Calculated properties

r²SCAN predicts that the 99Ru Mössbauer spectrum of GdRuO3 [Pnma] has an isomer shift against Ru metal (Ru) of -0.59 mm/s, a quadrupole coupling (Ru) of -0.93 mm/s, a field gradient Vzz (Ru) of -12.0 ×10²¹ V/m² and a field gradient's asymmetry (Ru) of 0.68.

r²SCAN gives the 99Ru Mössbauer effect in Ru2Y3Ca [P4/mmm, tetragonal] an isomer shift against Ru metal (Ru) of -0.11 mm/s, a quadrupole coupling (Ru) of 0.21 mm/s, a field gradient Vzz (Ru) of 2.66 ×10²¹ V/m² and a field gradient's asymmetry (Ru) of 0.00.

r²SCAN gives the 99Ru Mössbauer effect in Pd4RuY5 [P4/mmm, tetragonal] an isomer shift against Ru metal (Ru) of -0.13 mm/s, a quadrupole coupling (Ru) of 0.25 mm/s, a field gradient Vzz (Ru) of 3.21 ×10²¹ V/m² and a field gradient's asymmetry (Ru) of 0.00.

r²SCAN gives the 99Ru Mössbauer effect in RuMnHf2 [P4/mmm, tetragonal] an isomer shift against Ru metal (Ru) of 0.06 mm/s, a quadrupole coupling (Ru) of -0.25 mm/s, a field gradient Vzz (Ru) of -3.19 ×10²¹ V/m² and a field gradient's asymmetry (Ru) of 0.00.